Simulation summary

With DFT-r2SCAN, we obtain for the Ca_Ga–Zn_Ga pair in beta-Ga2O3 an E(0/-1) - E_VBM of 0.32 eV and an E(-1/-2) - E_VBM of 0.86 eV.
Calculations on the Si_Ga–V_Ga pair in InGaZnO4 [P2/m, no. 10] (ordered alloy) with PBE0 (remark: the host may rearrange around Si_Ga–v_Ga(+1); Si_Ga–v_Ga can rearrange into a lower defect) yield an E(+1/-2) - E_VBM of 1.80 eV.
Calculations on S_i in wurtzite ZnS [P6_3mc, no. 186] with r2SCAN with HSE06 band edges yield an E(+2/+1) - E_VBM of 0.00 eV, an E_CBM - E(+2/+1) of 3.44 eV, an E(+1/0) - E_VBM of 0.64 eV, an E_CBM - E(+1/0) of 2.79 eV, an E(0/-2) - E_VBM of 3.12 eV and an E_CBM - E(0/-2) of 0.31 eV.
With r2SCAN with HSE06 band edges, we obtain for interstitial H in Sr6Y2Ga4O15 [C2] an E(+1/-1) - E_VBM of 3.69 eV and an E_CBM - E(+1/-1) of 1.55 eV.